Computed values

Within PBEsol, MgPbPAs (I212121) is found to have a unit cell volume (Z = 4) of 440.5 Å³.
Within r²SCAN+rVV10, Au3SnBi3 (R-3) is found to have a unit cell volume (hexagonal axes, 42 atoms) of 1095 Å³ and a volume per atom of 26.08 Å³.
PrLiOS (P4/nmm) was studied in CHGNet 0.3.0 (machine-learned potential), where its unit cell volume (Z = 2) equals 138.4 Å³.
δ-tungsten mononitride (P-6m2) was studied in r²SCAN+SOC, where its unit cell volume (Z = 1) equals 20.36 Å³.